Crystal	Space group	System	Functional	Remark	Result
Hf1 N1 Zr2(112̄0) surface	R3̄m	6.4-Å-thick slab	LDA	doubtful: it includes the strain energy of another functional's geometry	surface formation energy 2.35 J m⁻²
Br1 P7 Sr2(110) surface	P2₁3	-	r2SCAN	-	surface formation energy 0.30 J m⁻²
pyrite-type MgF₂(100) surface	-	outermost layer F, subsurface Mg, from the bulk band edges	HSE06	-	surface ionization energy 10.96 eV
Ca2AuAl7	P4mm	-	r2SCAN	-	ε″ (interband, 3 eV) 21; ε″ (interband, 5 eV) 4.3